Formula & Symmetry & Case & Functional & Remark & Result \\
\hline
K$_{4}$Nb$_{2}$S$_{11}$ & #29 & - & r2SCAN+rVV10 & - & electron density of states mass 3.3 m_e; effective density of conduction states at 300 K 1.5e+20 per cm³; distance to the next conduction band 0.00 eV; hole mass 7.4 m_e; hole density of states mass 7.9 m_e; effective density of valence states at 300 K 5.6e+20 per cm³ \\
BeZn$_{2}$STe$_{2}$ & #186 & ε$_{biax}$ = +1.5% in the (11$\bar{2}$0) plane & GGA-PBEsol & without LO-TO splitting & top optical phonon 563 cm⁻¹ \\
WSSe & #156 & under biaxial strain of +1.5% in the (0001) plane, other dimensions fixed & HSE06+D3 & - & mean electron mass 0.35 electron masses \\
Sc$_{4}$Ru$_{2}$PdGa & #166 & (11$\bar{2}$0)-oriented surface, film thickness 9.1 Å & r²SCAN & - & calculated band gap 0.0 eV \\
C10H12CdN10O4S2 & P21/c & - & r2SCAN+rVV10 & - & elastic constant (C11) 21.2 GPa; elastic constant (C12) 13.2 GPa; elastic constant (C13) 10.0 GPa; elastic constant (C22) 33.5 GPa; elastic constant (C23) 21.5 GPa; elastic constant (C33) 33.7 GPa \\
LaRhPt & #74 & - & r²SCAN & - & colour CIELAB (L*) 80; colour CIELAB (a*) 4; colour CIELAB (b*) 5; colour CIELAB (C*) 7 \\
Fe$_{3}$Co$_{7}$ & #12 & (1 0 1)-oriented surface & r²SCAN & - & surface energy 2.5 J/m² \\
Ba$_{2}$Pt$_{2}$Cu & #71 & - & r²SCAN & - & volume 25 Å³ per atom \\
RbGeI$_{3}$ & #19 & - & r2SCAN+rVV10 & - & elastic constant (C44) 9.6 GPa; elastic constant (C55) 11.5 GPa; elastic constant (C66) 14.8 GPa \\
Ba$_{3}$NbP$_{3}$O & #62 & (0 1 0)-oriented surface, terminated by Ba over P, from the bulk band edges & HSE & - & surface ionization energy 3.5 eV \\
Ir(111) on a TiO$_{2}$(100) (rutile type) substrate & - & - & r2SCAN+rVV10 & this method failed a lab check: a work of adhesion's change between two substrates & work of separation 0.95 J/m²; work of adhesion (at most twice the metal's surface energy) 0.95 J/m²; contact angle 132 degrees \\
V$_{6}$RuIr$_{5}$ & #10 & - & r²SCAN & - & calculated band gap 0.0 eV \\
AgCuAsO$_{4}$ & #82 & - & r²SCAN & - & hole mass (in the ab plane) 2.7 m_e; hole mass (along c) 7.3 m_e \\
CaSbF$_{5}$ & #15 & - & r²SCAN & - & energy above hull 80 meV/atom; cohesive energy 4.45 eV/atom; density 3.39 g/cm³; formation energy with spin-orbit coupling -3.150 eV/atom \\
GeSi11 & R3 & Al substituting for Ge, 1 in 4 & HSE & - & calculated widest gap near the Fermi level 0.829 eV; calculated gap between filled and empty levels 0.000 eV \\
Heusler Co$_{2}$FeSn & - & - & r2SCAN+DMFT at 600 K with a fixed double counting, paramagnetic, with an assumed rate for phonons & - & resistivity at 600 K by DMFT 183 μΩ cm; Seebeck coefficient at 600 K by DMFT -45.8 μV/K \\